Computed values

Crystal, Space group, System, Theory, Remark, Result
Zr2Pt2Se7Te, "P3m1, No. 156", "uniaxially strained by +1.5% along [1-100], zero transverse strain", HSE06+D3(BJ), -, "density of states within about 0.4 eV of the Fermi level 0.164 states/eV per atom; energy relative to the unstrained cell 2.321 meV/atom; uniaxial stress, positive in tension 2.231 GPa"
AlB2-type ZrB2, "P6/mmm, No. 191", "vanadium atom occupying a Zr lattice site, on 1 of 8 sublattice sites", AM05, -, density of states within about 0.4 eV of the Fermi level 0.182 states/eV per atom
YIr2Si2, "Cmme, No. 67", -, LAK, -, density of states within about 0.4 eV of the Fermi level 0.435 states/eV per atom
Sn3As2Se6, "P-3, No. 147", -, LDA, -, density of states within about 0.4 eV of the Fermi level 0.141 states/eV per atom
AgZnTe2, "Amm2, No. 38", -, BEEF-vdW, -, density of states within about 0.4 eV of the Fermi level 0.551 states/eV per atom
LaCoIn5, "P4/mmm, No. 123", -, r2SCAN+rVV10, -, density of states within about 0.4 eV of the Fermi level 0.442 states/eV per atom
2H-TaS2, "P6_3/mmc, No. 194", "Hf atom occupying a Ta lattice site, Hf doping level: 7.14%", r2SCAN+rVV10, "doubtful: the cells may differ in a second way, such as a distortion that only some of them made, so their differences needn't come from the stated change", density of states within about 0.4 eV of the Fermi level 0.555 states/eV per atom
Ca3CuN2O, "P4/mmm, No. 123", -, vdW-DF3-opt2, -, density of states within about 0.4 eV of the Fermi level 0.447 states/eV per atom
FeCo2In3Ga, C2/m, -, r2SCAN, doubtful, density of states within about 0.4 eV of the Fermi level 0.475 states/eV per atom; spin polarisation near the Fermi level -46.58 %; highest zone-centre vibration of the computed cell 274.5 cm⁻¹; largest spin moment on one atom 2.460 μB
Ca2MnNi3As4, "C222, No. 21", -, r2SCAN, -, density of states within about 0.4 eV of the Fermi level 0.417 states/eV per atom; spin polarisation near the Fermi level 10.88 %; largest spin moment on one atom 3.864 μB
Hf2Ge, "I4/mcm, No. 140", "Ni atom occupying a Ge lattice site, on 1 of 8 sublattice sites", PBEsol, -, density of states within about 0.4 eV of the Fermi level 0.675 states/eV per atom
V2Ti2O7, "Fd-3m, No. 227", fixed Al2Ti2O7 cell, PBEsol, -, density of states within about 0.4 eV of the Fermi level 0.439 states/eV per atom; spin polarisation near the Fermi level 79.09 %
Ni5In2, Cccm, -3% biaxial strain in the (001) plane, r2SCAN, -, "density of states within about 0.4 eV of the Fermi level 0.855 states/eV per atom; energy relative to the unstrained cell 19.16 meV/atom; mean in-plane stress, positive in tension -7.694 GPa"
HfPtNiZn, "F-43m, No. 216", -, r2SCAN+SOC, -, density of states within about 0.4 eV of the Fermi level 0.561 states/eV per atom
CaPd2GeSi, "P4/nmm, No. 129", "neutral Pd monovacancy (5-fold site), 30-atom simulation cell", PBEsol, -, density of states within about 0.4 eV of the Fermi level 0.480 states/eV per atom
Sc2PBi, "R-3m, No. 166", "Hf atom occupying a Sc lattice site, on 1 of 14 sublattice sites", r2SCAN+SOC, -, density of states within about 0.4 eV of the Fermi level 0.381 states/eV per atom
delta′-Ti2N, "I4_1/amd, No. 141", "Cd atom occupying a Ti lattice site, on 1 of 20 sublattice sites", r2SCAN+rVV10+SOC, -, density of states within about 0.4 eV of the Fermi level 0.504 states/eV per atom
Co6ZnGaSn4, "P6/mmm, No. 191", -, PBEsol, -, density of states within about 0.4 eV of the Fermi level 1.056 states/eV per atom; spin polarisation near the Fermi level -48.28 %; shear modulus (Hill average) 51.64 GPa; Young's modulus (Hill average) 138.2 GPa; elastic constant C11 194.4 GPa; elastic constant C12 143.2 GPa
Sc2Zr2Fe2Si3Ge, "Cm, No. 8", -, r2SCAN+rVV10, -, density of states within about 0.4 eV of the Fermi level 0.623 states/eV per atom; energy of mixing from ScZrFeGe2 and ScZrFeSi2 in the C2/m structure 17.34 meV/atom
Fe2CoNi2Ir7, "Cmmm, No. 65", "(1,1) superlattice", BEEF-vdW, -, density of states within about 0.4 eV of the Fermi level 1.152 states/eV per atom; spin polarisation near the Fermi level 2.23 %; largest spin moment on one atom 2.527 μB
WAl5, "P6_322, No. 182", -, PBEsol, -, density of states within about 0.4 eV of the Fermi level 0.186 states/eV per atom
SrMgAl4, "P-3m1, No. 164", "Cd atom occupying a Mg lattice site, on 1 of 9 sublattice sites", TM, doubtful, density of states within about 0.4 eV of the Fermi level 0.501 states/eV per atom
CoNiAgCu, "Pmm2, No. 25", "Cd atom occupying an Ag lattice site, on 1 of 8 sublattice sites", r2SCAN, -, density of states within about 0.4 eV of the Fermi level 0.654 states/eV per atom; spin polarisation near the Fermi level -52.14 %; net spin moment of the cell 19.58 μB; largest spin moment on one atom 2.056 μB
Mg2Au2Ag, "P4/mbm, No. 127", -, LDA, -, density of states within about 0.4 eV of the Fermi level 0.300 states/eV per atom
Y2ScRh3Ni3In3, "Imm2, No. 44", biaxially strained by +1% in the (010) plane, r2SCAN, -, "density of states within about 0.4 eV of the Fermi level 0.646 states/eV per atom; energy relative to the unstrained cell 2.013 meV/atom; mean in-plane stress, positive in tension 1.824 GPa"
Heusler FeCo2Ge, "Fm-3m, No. 225", "Bi atom occupying a Co lattice site, on 1 of 16 sublattice sites", PBEsol, -, density of states within about 0.4 eV of the Fermi level 1.042 states/eV per atom; spin polarisation near the Fermi level -62.88 %; net spin moment of the cell 41 μB; largest spin moment on one atom 2.790 μB
LaY5Al4, "P4/mmm, No. 123", "neutral La monovacancy, 40-atom simulation cell", EV93, -, density of states within about 0.4 eV of the Fermi level 0.722 states/eV per atom
CaY2ZrP4, "P2/m, No. 10", "Ti atom occupying an Y lattice site (site 2 of 2), on 1 of 8 sublattice sites", AM05, -, density of states within about 0.4 eV of the Fermi level 0.190 states/eV per atom
In7SnPb, "P312, No. 149", -, PBEsol+SOC, -, density of states within about 0.4 eV of the Fermi level 0.464 states/eV per atom
Sc2Rh4Ag2B, "I4/mmm, No. 139", -, LDA, -, density of states within about 0.4 eV of the Fermi level 0.394 states/eV per atom
Hf6Zn4InPb, "I4/mmm, No. 139", "+3% (001) biaxial strain, out-of-plane dimension fixed", PBEsol, -, "density of states within about 0.4 eV of the Fermi level 0.797 states/eV per atom; energy relative to the unstrained cell 24.11 meV/atom; mean in-plane stress, positive in tension 6.385 GPa"
Cu3AsS4, "P-43m, No. 215", "neutral K interstitial defect, 32-atom simulation cell", LDA, -, density of states within about 0.4 eV of the Fermi level 0.387 states/eV per atom